DFT results

With HSE06, we obtain for a Cd substitutional on Ga (Cd_{Ga}) (site 2 of 3) in triclinic Ga3In5P5Sb3 (space group P1) (1 out of 6) (remark: doubtful: it includes the strain energy of another functional's geometry) a substitution energy E_sub of 1.22 eV.

Calculations on orthorhombic ZrCdCs2S4 (space group Fddd) with r2SCAN+rVV10 yield a volume of 33.6 A^3/atom.

Calculations on triclinic Ti6CrO12 (space group P-1) with r2SCAN+U yield an effective mass of electrons of 11.00 m_e.

With r2SCAN, we obtain for CsMgPO4 (space group P21/c) an absolute value of the nuclear quadrupole coupling constant of magnesium of 1.98 MHz, a highest zero-field quadrupole resonance frequency of the Mg nuclei of 0.585 MHz, an electric field gradient Vzz at P of 0.195 ×10²¹ V/m² and an EFG asymmetry parameter η at the P site of 0.70.

Calculations on a F substitutional on O (F_{O}) in monoclinic S2I2O11 (space group P21/c) (site multiplicity 4, Wyckoff letter e, coordinates 0.08 0.67 0.68) with r2SCAN+rVV10 with HSE06 band edges yield an E_ZPL (hole capture, initial charge -1) of 2.68 eV, a dFC (hole capture, initial charge state -1) of 1.20 eV, an average vibrational quantum for hole capture by a center of charge -1 of 37 meV, a classical nonradiative hole-trapping barrier (defect charge -1 before capture) of 0.46 eV, a peak emission energy Eem for hole capture at charge -1 (if radiative) of 1.48 eV and a 300 K emission peak width (FWHM) for capture of a VBM hole by the -1 charge state of 0.63 eV.

With r2SCAN+rVV10, we obtain for rhombohedral RhGeTe3 (space group R-3) an elastic modulus c11 of 125 GPa, an elastic modulus c12 of 38.7 GPa, an elastic modulus c13 of 18.1 GPa, an elastic modulus c33 of 28.4 GPa, an elastic modulus c44 of 9.6 GPa and an elastic modulus c14 of -0.5 GPa.

With r2SCAN, we obtain for monoclinic ZnPdY2 (space group P21/m) an Y 4d partial density of states at the Fermi level per eV per Y atom of 1.05, a Pd 4d partial density of states at the Fermi level per eV per Pd atom of 0.10 and a Zn 3d partial density of states at the Fermi level per eV per Zn atom of 0.009.

Calculations on LiMgInF6 (space group P42nm) with r2SCAN shifted to the HSE06 gap yield a RI (long-wavelength limit) of 1.43, a clamped-ion dielectric permittivity ε(∞) of 2.05, a refractive index at 589 nm of 1.44, a birefringence in the long-wavelength limit of 0.023, an optical anisotropy Δn (589 nm) of 0.023 and an Abbe value of 95.